{"formula": "wurtzite beryllium selenide", "case": "Ga incorporated on the Be sublattice", "xc": "r2SCAN with HSE06 band edges", "no-phonon line energy for hole trapping by the defect in charge state 0 [eV]": 2.91, "average phonon energy ⟨ħω⟩ for hole trapping at a defect of charge 0 [meV]": 32, "peak emission energy E_em for hole capture at charge 0 (if radiative) [eV]": 2.36}
{"formula": "M-yttrium orthotantalate", "sg": "C2/c", "case": "native O interstitial", "xc": "r2SCAN with HSE06 band edges", "no-phonon line energy for hole trapping by the defect in charge state -1 [eV]": 2.93, "reorganisation energy λ for hole capture by a centre of charge -1 [eV]": 2.08, "average phonon energy ⟨ħω⟩ for hole trapping at a defect of charge -1 [meV]": 29, "Huang–Rhys factor (lower bound) for hole capture in the -1 charge state": 71.0, "ΔE_b (classical, nonradiative hole capture, q = -1) [eV]": 0.09, "peak emission energy E_em for hole capture at charge -1 (if radiative) [eV]": 0.85}
{"formula": "Rb2ThF6", "sg": "P-62m", "case": "Y on Th's site", "xc": "r2SCAN with HSE06 band edges", "remark": "further charges may be stable", "ZPL energy for electron capture by the 0 charge state [eV]": 5.79, "lattice relaxation energy for electron capture by the 0 charge state [eV]": 2.65, "average phonon energy ⟨ħω⟩ for electron trapping at a defect of charge 0 [meV]": 47, "lower limit of the Huang-Rhys parameter for electron capture at q = 0": 56.0, "classical barrier height E_b for radiationless electron capture at defect charge 0 [eV]": 0.93, "PL band maximum ħω_max for radiative capture of a CBM electron in charge state 0 [eV]": 3.15}
{"formula": "C28H16Cu2FeN12", "sg": "P-1", "case": "O on N's site, site 2i at 0.2 0.79 0.02", "xc": "r2SCAN+rVV10 with HSE06 band edges", "no-phonon line energy for hole trapping by the defect in charge state 0 [eV]": 1.72, "reorganisation energy λ for hole capture by a centre of charge 0 [eV]": 0.24, "average phonon energy ⟨ħω⟩ for hole trapping at a defect of charge 0 [meV]": 96, "ΔE_b (classical, nonradiative hole capture, q = 0) [eV]": 2.27, "peak emission energy E_em for hole capture at charge 0 (if radiative) [eV]": 1.48, "spectral width of the emission at T = 300 K (h⁺ capture, initial q = 0) [eV]": 0.37}
{"formula": "Bi2W2O9", "sg": "Pbcn", "case": "W vacancy", "xc": "r2SCAN with HSE06 band edges", "ZPL energy for electron capture by the -5 charge state [eV]": 1.80, "lattice relaxation energy for electron capture by the -5 charge state [eV]": 1.10, "average phonon energy ⟨ħω⟩ for electron trapping at a defect of charge -5 [meV]": 47, "lower limit of the Huang-Rhys parameter for electron capture at q = -5": 23.5, "classical barrier height E_b for radiationless electron capture at defect charge -5 [eV]": 0.11, "PL band maximum ħω_max for radiative capture of a CBM electron in charge state -5 [eV]": 0.70}
{"formula": "W2O3(PO4)2", "sg": "Pnma", "case": "Sb on W's site, site 4c at 0.2 0.25 0.6", "xc": "r2SCAN with HSE06 band edges", "no-phonon line energy for hole trapping by the defect in charge state -1 [eV]": 2.74, "reorganisation energy λ for hole capture by a centre of charge -1 [eV]": 1.17, "average phonon energy ⟨ħω⟩ for hole trapping at a defect of charge -1 [meV]": 81, "Huang–Rhys factor (lower bound) for hole capture in the -1 charge state": 14.4, "ΔE_b (classical, nonradiative hole capture, q = -1) [eV]": 0.52, "peak emission energy E_em for hole capture at charge -1 (if radiative) [eV]": 1.57}
{"formula": "Bi2ClErO4", "sg": "P4/mmm", "case": "Bi vacancy", "xc": "r2SCAN with HSE06 band edges", "remark": "further charges may be stable", "ZPL energy for electron capture by the -2 charge state [eV]": 1.32, "lattice relaxation energy for electron capture by the -2 charge state [eV]": 1.02, "average phonon energy ⟨ħω⟩ for electron trapping at a defect of charge -2 [meV]": 41, "lower limit of the Huang-Rhys parameter for electron capture at q = -2": 25.2, "classical barrier height E_b for radiationless electron capture at defect charge -2 [eV]": 0.02}
{"formula": "GeO6S2", "sg": "P2_1/c", "case": "Al incorporated on the Ge sublattice", "xc": "r2SCAN with HSE06 band edges", "remark": "further charges may be stable", "ZPL energy for electron capture by the 0 charge state [eV]": 2.89, "lattice relaxation energy for electron capture by the 0 charge state [eV]": 1.66, "average phonon energy ⟨ħω⟩ for electron trapping at a defect of charge 0 [meV]": 95, "lower limit of the Huang-Rhys parameter for electron capture at q = 0": 17.5, "classical barrier height E_b for radiationless electron capture at defect charge 0 [eV]": 0.23, "PL band maximum ħω_max for radiative capture of a CBM electron in charge state 0 [eV]": 1.23}
{"formula": "Cu2O4W", "sg": "P-1", "case": "Fe incorporated on the Cu sublattice, atomic position 2i: 0.22, 0.7, 0.4", "xc": "r2SCAN with HSE06 band edges", "no-phonon line energy for hole trapping by the defect in charge state 0 [eV]": 1.55, "reorganisation energy λ for hole capture by a centre of charge 0 [eV]": 0.25, "average phonon energy ⟨ħω⟩ for hole trapping at a defect of charge 0 [meV]": 70, "Huang–Rhys factor (lower bound) for hole capture in the 0 charge state": 3.5, "ΔE_b (classical, nonradiative hole capture, q = 0) [eV]": 1.75, "peak emission energy E_em for hole capture at charge 0 (if radiative) [eV]": 1.31}
{"formula": "dibarium trisilicate", "sg": "P2_1", "case": "N incorporated on the O sublattice, site at 0.5 0.36 0.71, multiplicity 2, Wyckoff letter a", "xc": "r2SCAN with HSE06 band edges", "ZPL energy for electron capture by the 0 charge state [eV]": 4.12, "lattice relaxation energy for electron capture by the 0 charge state [eV]": 1.36, "average phonon energy ⟨ħω⟩ for electron trapping at a defect of charge 0 [meV]": 86, "lower limit of the Huang-Rhys parameter for electron capture at q = 0": 15.7, "PL band maximum ħω_max for radiative capture of a CBM electron in charge state 0 [eV]": 2.76}
{"formula": "S3SeSi2", "sg": "Cm", "case": "Se vacancy", "xc": "r2SCAN+rVV10 with HSE06 band edges", "no-phonon line energy for hole trapping by the defect in charge state -1 [eV]": 3.20, "average phonon energy ⟨ħω⟩ for hole trapping at a defect of charge -1 [meV]": 33, "peak emission energy E_em for hole capture at charge -1 (if radiative) [eV]": 2.50}
{"formula": "Ga4O8Ti", "sg": "C2/m", "case": "Ga-on-Ti antisite defect", "xc": "r2SCAN with HSE06 band edges", "ZPL energy for electron capture by the 0 charge state [eV]": 3.04, "lattice relaxation energy for electron capture by the 0 charge state [eV]": 1.15, "average phonon energy ⟨ħω⟩ for electron trapping at a defect of charge 0 [meV]": 54, "lower limit of the Huang-Rhys parameter for electron capture at q = 0": 21.2, "classical barrier height E_b for radiationless electron capture at defect charge 0 [eV]": 0.77, "PL band maximum ħω_max for radiative capture of a CBM electron in charge state 0 [eV]": 1.89}
{"formula": "BrO4Y3", "sg": "Cmcm", "case": "F incorporated on the O sublattice, 4c position, (x, y, z) = (0, 0.57, 0.25)", "xc": "r2SCAN with HSE06 band edges", "remark": "further charges may be stable", "no-phonon line energy for hole trapping by the defect in charge state 0 [eV]": 5.21, "reorganisation energy λ for hole capture by a centre of charge 0 [eV]": 1.24, "average phonon energy ⟨ħω⟩ for hole trapping at a defect of charge 0 [meV]": 34, "Huang–Rhys factor (lower bound) for hole capture in the 0 charge state": 36.7, "ΔE_b (classical, nonradiative hole capture, q = 0) [eV]": 3.17, "peak emission energy E_em for hole capture at charge 0 (if radiative) [eV]": 3.97}
{"formula": "Ca5S4Se", "sg": "C2/m", "case": "S vacancy, atomic position 4i: 0.4, 0, 0.1", "xc": "r2SCAN with HSE06 band edges", "remark": "further charges may be stable", "ZPL energy for electron capture by the +2 charge state [eV]": 1.68, "lattice relaxation energy for electron capture by the +2 charge state [eV]": 0.54, "average phonon energy ⟨ħω⟩ for electron trapping at a defect of charge +2 [meV]": 28, "lower limit of the Huang-Rhys parameter for electron capture at q = +2": 19.5, "classical barrier height E_b for radiationless electron capture at defect charge +2 [eV]": 0.60, "PL band maximum ħω_max for radiative capture of a CBM electron in charge state +2 [eV]": 1.14}
{"formula": "double perovskite NdO6Sr2Ta", "case": "Nd-on-Sr antisite defect", "xc": "r2SCAN with HSE06 band edges", "remark": "further charges may be stable", "no-phonon line energy for hole trapping by the defect in charge state 0 [eV]": 4.91, "reorganisation energy λ for hole capture by a centre of charge 0 [eV]": 0.86, "average phonon energy ⟨ħω⟩ for hole trapping at a defect of charge 0 [meV]": 78, "Huang–Rhys factor (lower bound) for hole capture in the 0 charge state": 11.1, "ΔE_b (classical, nonradiative hole capture, q = 0) [eV]": 4.73, "peak emission energy E_em for hole capture at charge 0 (if radiative) [eV]": 4.05}
{"formula": "α-Si3N4", "sg": "P31c", "case": "interstitial Fe", "xc": "r2SCAN with HSE06 band edges", "remark": "further charges may be stable", "ZPL energy for electron capture by the +2 charge state [eV]": 4.35, "lattice relaxation energy for electron capture by the +2 charge state [eV]": 0.64, "average phonon energy ⟨ħω⟩ for electron trapping at a defect of charge +2 [meV]": 76, "classical barrier height E_b for radiationless electron capture at defect charge +2 [eV]": 5.34, "PL band maximum ħω_max for radiative capture of a CBM electron in charge state +2 [eV]": 3.71, "emission FWHM at 300 K for electron capture in charge state +2 [eV]": 0.55}
{"formula": "ABW-type AlO4RbSi", "case": "Al-on-Si antisite defect", "xc": "r2SCAN with HSE06 band edges", "remark": "further charges may be stable", "ZPL energy for electron capture by the 0 charge state [eV]": 3.87, "lattice relaxation energy for electron capture by the 0 charge state [eV]": 1.46, "average phonon energy ⟨ħω⟩ for electron trapping at a defect of charge 0 [meV]": 70, "lower limit of the Huang-Rhys parameter for electron capture at q = 0": 21.1, "classical barrier height E_b for radiationless electron capture at defect charge 0 [eV]": 0.99, "PL band maximum ħω_max for radiative capture of a CBM electron in charge state 0 [eV]": 2.40}
{"formula": "O11Se2V2", "sg": "C2/c", "case": "Nb incorporated on the vanadium sublattice", "xc": "r2SCAN with HSE06 band edges", "remark": "further charges may be stable", "ZPL energy for electron capture by the +3 charge state [eV]": 2.58, "lattice relaxation energy for electron capture by the +3 charge state [eV]": 1.29, "average phonon energy ⟨ħω⟩ for electron trapping at a defect of charge +3 [meV]": 66, "lower limit of the Huang-Rhys parameter for electron capture at q = +3": 19.6, "classical barrier height E_b for radiationless electron capture at defect charge +3 [eV]": 0.32, "PL band maximum ħω_max for radiative capture of a CBM electron in charge state +3 [eV]": 1.29}
{"formula": "scheelite scandium orthovanadate", "case": "Mo incorporated on the vanadium sublattice", "xc": "r2SCAN with HSE06 band edges", "no-phonon line energy for hole trapping by the defect in charge state 0 [eV]": 3.15}
{"formula": "MgMoN2", "sg": "P6_3/mmc", "case": "Mo vacancy", "xc": "r2SCAN with HSE06 band edges", "remark": "further charges may be stable", "ZPL energy for electron capture by the -1 charge state [eV]": 0.88, "lattice relaxation energy for electron capture by the -1 charge state [eV]": 0.15, "average phonon energy ⟨ħω⟩ for electron trapping at a defect of charge -1 [meV]": 65, "lower limit of the Huang-Rhys parameter for electron capture at q = -1": 2.2, "classical barrier height E_b for radiationless electron capture at defect charge -1 [eV]": 0.92, "PL band maximum ħω_max for radiative capture of a CBM electron in charge state -1 [eV]": 0.73}
{"formula": "BeCdGe2P4", "sg": "I-4", "case": "O incorporated on the P sublattice", "xc": "r2SCAN with HSE06 band edges", "ZPL energy for electron capture by the 0 charge state [eV]": 1.06, "lattice relaxation energy for electron capture by the 0 charge state [eV]": 0.51, "average phonon energy ⟨ħω⟩ for electron trapping at a defect of charge 0 [meV]": 27, "lower limit of the Huang-Rhys parameter for electron capture at q = 0": 18.9, "classical barrier height E_b for radiationless electron capture at defect charge 0 [eV]": 0.15, "PL band maximum ħω_max for radiative capture of a CBM electron in charge state 0 [eV]": 0.55}
{"formula": "C2CsO6Sm", "sg": "C2/c", "case": "Cs vacancy", "xc": "r2SCAN with HSE06 band edges", "remark": "further charges may be stable", "ZPL energy for electron capture by the 0 charge state [eV]": 4.53, "lattice relaxation energy for electron capture by the 0 charge state [eV]": 1.56, "average phonon energy ⟨ħω⟩ for electron trapping at a defect of charge 0 [meV]": 83, "classical barrier height E_b for radiationless electron capture at defect charge 0 [eV]": 1.41, "PL band maximum ħω_max for radiative capture of a CBM electron in charge state 0 [eV]": 2.97, "emission FWHM at 300 K for electron capture in charge state 0 [eV]": 0.88}
{"formula": "Ba2LaO6Ta", "sg": "P2_1/c", "case": "K incorporated on the Ba sublattice", "xc": "r2SCAN with HSE06 band edges", "ZPL energy for electron capture by the 0 charge state [eV]": 4.19, "lattice relaxation energy for electron capture by the 0 charge state [eV]": 1.40, "average phonon energy ⟨ħω⟩ for electron trapping at a defect of charge 0 [meV]": 53, "lower limit of the Huang-Rhys parameter for electron capture at q = 0": 26.5, "classical barrier height E_b for radiationless electron capture at defect charge 0 [eV]": 1.39, "PL band maximum ħω_max for radiative capture of a CBM electron in charge state 0 [eV]": 2.79}
{"formula": "ErH2K3O10Si3", "sg": "Pnma", "case": "native Si interstitial", "xc": "r2SCAN with HSE06 band edges", "remark": "further charges may be stable", "no-phonon line energy for hole trapping by the defect in charge state +1 [eV]": 3.60, "reorganisation energy λ for hole capture by a centre of charge +1 [eV]": 1.20, "average phonon energy ⟨ħω⟩ for hole trapping at a defect of charge +1 [meV]": 81, "Huang–Rhys factor (lower bound) for hole capture in the +1 charge state": 14.8, "ΔE_b (classical, nonradiative hole capture, q = +1) [eV]": 1.20, "peak emission energy E_em for hole capture at charge +1 (if radiative) [eV]": 2.40}
{"formula": "Ca4O5Sr", "sg": "C2/m", "case": "Ca vacancy, atomic position 4i: 0.4, 0, 0.6", "xc": "r2SCAN with HSE06 band edges", "ZPL energy for electron capture by the -1 charge state [eV]": 3.70, "lattice relaxation energy for electron capture by the -1 charge state [eV]": 0.91, "average phonon energy ⟨ħω⟩ for electron trapping at a defect of charge -1 [meV]": 49, "lower limit of the Huang-Rhys parameter for electron capture at q = -1": 18.7, "classical barrier height E_b for radiationless electron capture at defect charge -1 [eV]": 2.14, "PL band maximum ħω_max for radiative capture of a CBM electron in charge state -1 [eV]": 2.79}
{"formula": "Ba2HfO6Ti", "sg": "P4mm", "case": "O vacancy, site 1b, x/a = 0.5, y/b = 0.5, z/c = 0.96", "xc": "r2SCAN with HSE06 band edges", "remark": "further charges may be stable", "no-phonon line energy for hole trapping by the defect in charge state +1 [eV]": 3.37, "reorganisation energy λ for hole capture by a centre of charge +1 [eV]": 0.80, "average phonon energy ⟨ħω⟩ for hole trapping at a defect of charge +1 [meV]": 84, "Huang–Rhys factor (lower bound) for hole capture in the +1 charge state": 9.6, "ΔE_b (classical, nonradiative hole capture, q = +1) [eV]": 2.05, "peak emission energy E_em for hole capture at charge +1 (if radiative) [eV]": 2.57}
{"formula": "ditin(II) oxide sulfate", "sg": "P-42_1c", "case": "Cl incorporated on the O sublattice, atomic position 8e: 0.15, 0.32, 0.44", "xc": "r2SCAN with HSE06 band edges", "ZPL energy for electron capture by the +1 charge state [eV]": 2.35, "classical barrier height E_b for radiationless electron capture at defect charge +1 [eV]": 0.03}
{"formula": "1T-hafnium(IV) sulfide", "case": "Ti incorporated on the Hf sublattice", "xc": "r2SCAN+rVV10 with HSE06 band edges", "no-phonon line energy for hole trapping by the defect in charge state -1 [eV]": 1.53, "reorganisation energy λ for hole capture by a centre of charge -1 [eV]": 0.39, "average phonon energy ⟨ħω⟩ for hole trapping at a defect of charge -1 [meV]": 35, "Huang–Rhys factor (lower bound) for hole capture in the -1 charge state": 11.2, "ΔE_b (classical, nonradiative hole capture, q = -1) [eV]": 0.83, "peak emission energy E_em for hole capture at charge -1 (if radiative) [eV]": 1.14}
{"formula": "B2O6TiZn", "sg": "P2_1/c", "case": "Al incorporated on the Zn sublattice", "xc": "r2SCAN with HSE06 band edges", "remark": "further charges may be stable", "no-phonon line energy for hole trapping by the defect in charge state 0 [eV]": 3.37, "reorganisation energy λ for hole capture by a centre of charge 0 [eV]": 0.82, "average phonon energy ⟨ħω⟩ for hole trapping at a defect of charge 0 [meV]": 102, "Huang–Rhys factor (lower bound) for hole capture in the 0 charge state": 8.0, "ΔE_b (classical, nonradiative hole capture, q = 0) [eV]": 2.00, "peak emission energy E_em for hole capture at charge 0 (if radiative) [eV]": 2.56}
{"formula": "hexagonal tungsten bronze-type aluminium trifluoride", "case": "native F interstitial", "xc": "r2SCAN with HSE06 band edges", "no-phonon line energy for hole trapping by the defect in charge state -1 [eV]": 5.78, "reorganisation energy λ for hole capture by a centre of charge -1 [eV]": 1.29, "average phonon energy ⟨ħω⟩ for hole trapping at a defect of charge -1 [meV]": 61, "Huang–Rhys factor (lower bound) for hole capture in the -1 charge state": 21.3, "ΔE_b (classical, nonradiative hole capture, q = -1) [eV]": 3.90, "peak emission energy E_em for hole capture at charge -1 (if radiative) [eV]": 4.49}
{"formula": "La2O5Ti", "sg": "Pnma", "case": "native La interstitial", "xc": "r2SCAN with HSE06 band edges", "remark": "further charges may be stable", "no-phonon line energy for hole trapping by the defect in charge state +2 [eV]": 3.82, "reorganisation energy λ for hole capture by a centre of charge +2 [eV]": 0.80, "average phonon energy ⟨ħω⟩ for hole trapping at a defect of charge +2 [meV]": 71, "Huang–Rhys factor (lower bound) for hole capture in the +2 charge state": 11.4, "ΔE_b (classical, nonradiative hole capture, q = +2) [eV]": 2.83, "peak emission energy E_em for hole capture at charge +2 (if radiative) [eV]": 3.02}
{"formula": "layered monoclinic germanium disulphide", "case": "native S interstitial", "xc": "r2SCAN+rVV10 with HSE06 band edges", "ZPL energy for electron capture by the +1 charge state [eV]": 2.90, "lattice relaxation energy for electron capture by the +1 charge state [eV]": 0.45, "average phonon energy ⟨ħω⟩ for electron trapping at a defect of charge +1 [meV]": 37, "lower limit of the Huang-Rhys parameter for electron capture at q = +1": 12.1, "classical barrier height E_b for radiationless electron capture at defect charge +1 [eV]": 3.31, "PL band maximum ħω_max for radiative capture of a CBM electron in charge state +1 [eV]": 2.45}